Simulation summary

At the HSE06 level, WCl3 in P1, No. 1 (remark: In HSE06's run a moment on W fell from 1.29 to 0.24 μB. In many like cases that we examined, a state that kept its moment lay lower in HSE06, so this gap may be a higher state's, and far off) shows a theoretical band gap of 0.89 eV. At the r2SCAN with HSE06 band edges level, an As antisite on the In site in InLi4AsO6 in C2, No. 5 (remark: further charges may be stable) shows a (2+/0) transition level above the valence band of 3.05 eV and a (2+/0) transition level below the conduction band of 1.85 eV. At the BEEF-vdW level, ordered CoAl1.5Ga0.5 in Pn-3m, No. 224 shows a DOS near E_F (about ±0.4 eV) of 0.629 states/eV per atom and a mixing energy relative to CoAl2 and CoGa2 in the Fm-3m structure of -0.984 meV per atom. According to r2SCAN, SnPt4Sr in F-43m, No. 216 has a number of electrons in occupied 5d states per Pt atom of 9.1, a band center ε_5d − E_F of occupied Pt states of -3.21 eV, a number of electrons in occupied 5s states per Sn atom of 1.7, a band center ε_5s − E_F of occupied Sn states of -7.04 eV, a number of electrons in occupied 5p states per Sn atom of 2.4 and a band center ε_5p − E_F of occupied Sn states of -4.05 eV. According to r2SCAN, CaGeF6 in Fm-3m, No. 225 has an energy spacing of the two uppermost valence bands of 0.00 eV. According to Eliashberg theory (on r2SCAN's linear response, with PBEsol's spin-orbit correction), Ir8V in I4/mmm, No. 139 has a Sommerfeld constant from r2SCAN with any spin-orbit coupling correction included of 24.25 mJ/(mol K²), an anisotropic Eliashberg T_c (r2SCAN, with any spin-orbit correction) of 1.4 K, a r2SCAN e-ph coupling parameter λ (incl. SOC correction, if any) of 0.50, a r2SCAN superconducting transition temperature from isotropic Eliashberg theory including any spin-orbit correction of 1.4 K, a London magnetic penetration depth of the defect-free crystal (r2SCAN plus any SOC correction) of 47 nm and a coherence length ξ of the defect-free superconductor from r2SCAN, with any correction for spin-orbit interaction of 287 nm. According to r2SCAN, Cu2Sr2S3 in C2/m, No. 12 has a CBM effective mass of 0.47 mₑ. According to r2SCAN, HfTiSnO6 in P42nm (at 300 K) has a κ_L ∥ a (within one 100 nm grain) of 5.5 W/(m·K), a b-axis κ_ph within one 100 nm crystallite of 5.5 W/(m·K) and a lattice thermal conductivity κ_L of an individual 100 nm crystallite along the c axis of 4.8 W/(m·K). According to r2SCAN, InCuCa2 in P4/mmm, No. 123 has a ΔE_f of -0.27 eV per atom. According to r2SCAN, LiAcTeO5 in C2/c has an average Bader volume of Li of 3.1 Å³, an average Bader volume of Ac of 21.6 Å³, an average Bader volume of Te of 8.3 Å³ and an average Bader volume of O of 14.7 Å³. At the r2SCAN+D3(BJ)-ATM level, substitutional Al on the Si site (site 4 of 7) in Si7C3 in Cm, No. 8 (1 in 21) shows a DOS near E_F (about ±0.4 eV) of 0.061 states/eV per atom. At the r2SCAN level, CuGePSe in R3m, No. 160 shows an orbital-resolved DOS at E_F for Cu 3d (eV⁻¹ per Cu atom) of 0.098, an orbital-resolved DOS at E_F for Ge 4s (eV⁻¹ per Ge atom) of 0.055, an orbital-resolved DOS at E_F for Ge 4p (eV⁻¹ per Ge atom) of 0.038, an orbital-resolved DOS at E_F for P 3p (eV⁻¹ per P atom) of 0.082 and an orbital-resolved DOS at E_F for Se 4p (eV⁻¹ per Se atom) of 0.15.